Calculated properties

EuBi2O4At (P4/mmm) by r2SCAN => total DOS at the Fermi energy calculated with SOC 0.25 per eV per atom
CrSnO4 (Cmmm, no. 65) by r2SCAN => total DOS at the Fermi energy calculated with SOC 0.16 per eV per atom
Ti5TaRh4 (P4/mmm, no. 123) by r2SCAN => total DOS at the Fermi energy calculated with SOC 0.92 per eV per atom, cohesive energy including spin-orbit coupling 5.83 eV/atom